First-principles data

Task: estimate the the study of a defect (r2SCAN+rVV10, against HSE06's band edges) result for the H interstitial in Nb₂TeSe₃I₄ (Cm, no. 8).
Answer: H⁺ interstitial formation energy at the valence band edge 1.23 eV and mid-gap defect formation energy in the most favourable chemical-potential limit 1.84 eV